{"compound": "Bi1 Sc3 Te2", "space_group": "R-3m", "method": "r²SCAN", "lowest principal value of ρ_e-ph at room temperature from the r2SCAN functional [μΩ·cm]": 29.78, "resistivity anisotropy ρ_max/ρ_min (r2SCAN)": 1.27, "ρ_ph(77 K) from Ziman's formula with r2SCAN [μΩ·cm]": 5.37, "temperature coefficient of resistivity (TCR) due to electron-phonon scattering at room temperature, calculated with r2SCAN [% per K]": 0.362, "Drude mean free time of electrons at room temperature from the r2SCAN functional [fs]": 17.1, "r2SCAN plasma frequency [eV]": 2.87}